Q: What does r2SCAN give for potassium tetrafluoronickelate(II) [I4/mmm]?
A: The volume of the conventional unit cell (Z = 2) is 208.9 Å³ and the volume per atom is 14.92 Å³.

Task: estimate the r2SCAN+rVV10 result for fluorite thorium dioxide.
Answer: volume of the conventional unit cell (12 atoms) 174.5 Å³